Simulation summary

Task: estimate the r²SCAN+U result for Fr2UI6 (Fm-3m).
Answer: spacing between the uppermost valence band and the next one of like spin 0.00 eV

Task: estimate the r²SCAN+U result for BaV2O5 (Pmmn).
Answer: spacing between the uppermost valence band and the next one of like spin 0.00 eV

Task: estimate the r2SCAN result for Ca₂ScPuN₄ (#10).
Answer: spacing between the uppermost valence band and the next one of like spin 0.14 eV

Q: What does r²SCAN+rVV10 give for PuP₂S₆ (#84)?
A: The spacing between the uppermost valence band and the next one of like spin is 0.00 eV.